First-principles data

With PBE+D3(BJ), we obtain for Al₂SeS [P6̄m2, hexagonal] a volume of the unit cell of 183.2 Å³, a number of formula units Z of 2 and a volume per atom of 22.90 Å³.
With r2SCAN, we obtain for YWN₃ (yttrium tungsten nitride) [R3c, rhombohedral] a unit cell volume (hexagonal axes) of 366.7 Å³ and a number of atoms in the cell of 30.
With PET-OMat-S (machine-learned potential), we obtain for intermetallic Pt₅Au [P4/mmm, tetragonal] a unit cell volume (Z = 1) of 95.80 Å³ and a volume per atom of 15.97 Å³.
Calculations on intermetallic CdLiBi [P4/nmm, tetragonal] with PET-OMat-S (machine-learned potential) yield a cell volume (6 atoms) of 144.9 Å³.
With PBE+D3(BJ), we obtain for Sb₂S₃ [Pnma, orthorhombic] a unit cell volume of 468.1 Å³, a number of formula units Z of 4 and a volume per atom of 23.40 Å³.
With revTPSS, we obtain for intermetallic TaNbNi₆ [P4/mmm, tetragonal] a unit cell volume (8 atoms) of 95.04 Å³.
With PBE, we obtain for SrFeF₄ (strontium iron fluoride) [I4/mcm, tetragonal] a unit cell volume of 368.9 Å³ and a number of formula units Z of 4.
Calculations on Ag₂ZnSiS₄ [Pc, monoclinic] with r2SCAN yield a volume of the unit cell of 333.6 Å³ and a number of atoms in the cell of 16.